DFT results

r2SCAN+rVV10 predicts that triclinic C13H18N2O4 (space group P-1) has an electron occupation of the 2p subshell per nitrogen atom of 2.8 and an occupied N 2p band center relative to the valence band maximum of -6.13 eV.
r²SCAN predicts that orthorhombic Ti5VIr6 (space group Immm) has an electron occupation of the 3d subshell per titanium atom of 2.8, a barycentre of the filled part of the Ti 3d band referenced to the Fermi energy of -2.90 eV, an electron occupation of the 3d subshell per vanadium atom of 3.8, a barycentre of the filled part of the V 3d band referenced to the Fermi energy of -1.98 eV, an electron occupation of the 5d subshell per iridium atom of 7.9 and a barycentre of the filled part of the Ir 5d band referenced to the Fermi energy of -3.56 eV.
r²SCAN gives Y6As2PS3 (space group C2/m) an electron occupation of the 4d subshell per yttrium atom of 2.0, an electron occupation of the 4s subshell per arsenic atom of 1.5, a barycentre of the filled part of the As 4s band referenced to the Fermi energy of -11.45 eV, an electron occupation of the 4p subshell per arsenic atom of 3.9, a barycentre of the filled part of the As 4p band referenced to the Fermi energy of -3.28 eV and an electron occupation of the 3p subshell per phosphorus atom of 4.0.
r2SCAN+rVV10 predicts that trigonal YScC (space group P3m1) has an electron occupation of the 4d subshell per yttrium atom of 2.0, an electron occupation of the 3d subshell per scandium atom of 1.6 and an electron occupation of the 2p subshell per carbon atom of 3.4.
r2SCAN+rVV10 predicts that K2RuBr4Cl2 (space group C2/m) has an electron occupation of the 3p subshell per potassium atom of 6.0, an occupied K 3p band center relative to the valence band maximum of -12.79 eV, an electron occupation of the 4d subshell per ruthenium atom of 6.4, an occupied Ru 4d band center relative to the valence band maximum of -3.27 eV, an electron occupation of the 4p subshell per bromine atom of 5.4 and an occupied Br 4p band center relative to the valence band maximum of -2.21 eV.
r²SCAN gives Th2Ni2Te (space group C2/m) an electron occupation of the 5s subshell per tellurium atom of 1.7, a barycentre of the filled part of the Te 5s band referenced to the Fermi energy of -11.96 eV, an electron occupation of the 5p subshell per tellurium atom of 4.4 and a barycentre of the filled part of the Te 5p band referenced to the Fermi energy of -3.63 eV.
r²SCAN gives Rb2Zn2Si8O19 (space group C2) an electron occupation of the 2p subshell per oxygen atom of 5.2 and an occupied O 2p band center relative to the valence band maximum of -3.04 eV.
r²SCAN predicts that cubic Nd3Ga (space group Pm-3m) has an electron occupation of the 5d subshell per neodymium atom of 2.3, a barycentre of the filled part of the Nd 5d band referenced to the Fermi energy of -1.13 eV, an electron occupation of the 4s subshell per gallium atom of 1.2, a barycentre of the filled part of the Ga 4s band referenced to the Fermi energy of -5.78 eV, an electron occupation of the 4p subshell per gallium atom of 2.3 and a barycentre of the filled part of the Ga 4p band referenced to the Fermi energy of -1.34 eV.